First-principles data

formula  space group  method  result
Ba4YSn3O12  Im-3m, cubic  DFT (r2SCAN)  unit cell volume 594.8 Å³; number of atoms in the cell 40
RuC  Immm  DFT (PBEsol)  cell volume 82.38 Å³; number of atoms in the cell 8; volume per atom 10.30 Å³
GaAlAsSb  Pmm2  GAM  conventional cell volume (4 atoms) 110.8 Å³; volume per atom 27.71 Å³
TiW2MoSi8  Pmmm  DFT (r2SCAN)  volume of the unit cell (Z = 1) 162.2 Å³; volume per atom 13.52 Å³
RbScO2  P63/mmc, hexagonal  WC  volume of the unit cell 114.8 Å³; number of atoms in the cell 8
HfNb2N3  P-6m2, hexagonal  DFT (PBEsol)  cell volume 128.9 Å³; number of formula units Z 2
PdCuPTe2  Cmc21, orthorhombic  MACE-MPA-0 (machine-learned potential)  unit cell volume (Z = 4) 451.8 Å³; volume per atom 22.59 Å³
NaMoO3  Pm-3m  CHGNet 0.3.0 (machine-learned potential)  volume of the unit cell (Z = 1) 61.52 Å³
CdIn4I6  P4/mnc, tetragonal  DFT (r2SCAN)  unit-cell volume (22 atoms) 824.1 Å³
NaAu3ZrSe4  P-43m, cubic  r2SCAN+rVV10  unit cell volume 237.0 Å³; number of atoms in the cell 9
Co16MoO4(TeO6)4(TeO3)3  P1, triclinic  r2SCAN+U+rVV10  unit cell volume (Z = 1) 745.4 Å³
Nb2WOs5  Cmmm, orthorhombic  DFT (r2SCAN)  unit cell volume (16 atoms) 245.4 Å³; volume per atom 15.34 Å³
KAgTe  P-6m2, hexagonal  DFT (PBEsol)  volume of the conventional unit cell 94.65 Å³; number of atoms in the cell 3; volume per atom 31.55 Å³
Pt2CuZn  Fm-3m, cubic  hybrid DFT (HSE06)  unit-cell volume 220.8 Å³; number of formula units Z 4
Cs2NiF4  I4/mmm  DFT (PBEsol)  volume of the unit cell (Z = 2) 251.8 Å³
Ba2PrBiO6  P21/c, monoclinic  DFT (PBE)  volume of the conventional unit cell 346.0 Å³; number of atoms in the cell 20
Y3Sc3RhPbSi  P-6, hexagonal  DFT (PBEsol)  volume of the conventional unit cell 208.2 Å³; number of atoms in the cell 9
CdRhF5  C2/c, monoclinic  DFT (r2SCAN)  unit cell volume 400.7 Å³; number of formula units Z 4
Fe3Pt  Immm, orthorhombic  revTPSS  cell volume (Z = 2) 100.1 Å³
ZrNb2N3  P-3m1  PET-MAD-S 1.6 (machine-learned potential)  cell volume 67.73 Å³; number of formula units Z 1
GeSi4  I-4m2  Tersoff (force field)  volume of the conventional unit cell 410.4 Å³; number of formula units Z 4
ZrNi2Ge3  I4/mmm, tetragonal  DFT (r2SCAN)  unit cell volume (24 atoms) 366.7 Å³; volume per atom 15.28 Å³
Nb3Se2  I4/mmm, tetragonal  r2SCAN+rVV10  unit cell volume 195.6 Å³; number of formula units Z 2
Li2FeCo3O8  R3m, rhombohedral  PET-OMat-S (machine-learned potential)  cell volume (hexagonal axes) 401.4 Å³; number of atoms in the cell 42; volume per atom 9.556 Å³